Calculated properties

When ordered Hf₀.₅Zr₀.₅NF in P-4m2 is calculated with SevenNet-l3i5 (machine-learned potential), the unit cell volume (6 atoms) is 68.76 Å³.
We ran r2SCAN on NiAs-type BiNi in P6₃/mmc and found that its unit cell volume (4 atoms) is 76.92 Å³.
We ran PBEsol+D3 on Cu2HgSiS2Se2 in Fmm2 and found that its unit cell volume is 649.7 Å³, its number of formula units Z is 4 and its volume per atom is 20.30 Å³.
When ordered GaP₀.₂₅As₀.₅Sb₀.₂₅ in P-42m is calculated with GFN1-xTB (tight binding), the unit cell volume is 198.5 Å³ and the number of atoms in the cell is 8.
When the niobium molybdenum telluride NbMo₃Te₈ in Pm is calculated with PBE+D3(BJ), the unit cell volume is 292.7 Å³, the number of atoms in the cell is 12 and the volume per atom is 24.39 Å³.
When C4H5BrN2O in P-1 is calculated with rVV10, the unit cell volume is 280.5 Å³ and the number of formula units Z is 2.
We ran optB86b-vdW on BiAgSCl₂ in Cmcm and found that its unit cell volume (20 atoms) is 478.0 Å³.
We ran PBEsol on B₃NP₂ in Imm2 and found that its unit cell volume is 114.2 Å³ and its number of atoms in the cell is 12.
We ran PBEsol on CoPd₃ intermetallic in P6₃/mmc and found that its unit cell volume is 109.9 Å³, its number of atoms in the cell is 8 and its volume per atom is 13.74 Å³.
When the lutetium indium vanadium oxide LuInV₂O₈ in I-4 is calculated with AM05+U, the unit cell volume (24 atoms) is 269.3 Å³.
When the copper lead telluride Cu₂PbTe₃ in Imm2 is calculated with SevenNet-0 (machine-learned potential) (remark: doubtful: it relaxed to a cell whose proportions differ from the given one's by over 8%), the unit cell volume is 367.8 Å³, the number of formula units Z is 2 and the volume per atom is 30.65 Å³.
When the lithium copper vanadium selenide LiCu₂VSe₄ in P-42m is calculated with PET-OMat-S (machine-learned potential), the unit cell volume is 194.0 Å³ and the number of atoms in the cell is 8.